Q: What does r²SCAN give for VNi14Zn in P4/mmm?
A: The total spin moment is 7.0 μB/formula unit.

Task: estimate the r²SCAN result for Ti2AuO in P63/mmc (remark: the magnetic order is undecided).
Answer: total spin moment 0.25 μB/formula unit

Task: estimate the r2SCAN+U result for Co1 Li5 Ni4 O10 in C2/m.
Answer: total spin moment 4.0 μB/formula unit

Task: estimate the r²SCAN result for Zr6RuPd2 in I4/mcm.
Answer: total spin moment 0.00 μB/formula unit

Task: estimate the r²SCAN result for Ga2 La1 Ru2 in P4/mmm.
Answer: total spin moment 1.06 μB/formula unit

Q: What does PBEsol give for Li1 Ni1 Pd1 Sb1 in P4/nmm?
A: The total spin moment is 0.00 μB/formula unit.

Task: estimate the r²SCAN result for Ag2 Mn1 S4 Sb1 in Pmn2_1.
Answer: total spin moment 4.0 μB/formula unit

Task: estimate the r2SCAN+D4 result for rhombohedral BiI3 in R-3.
Answer: total spin moment 0.00 μB/formula unit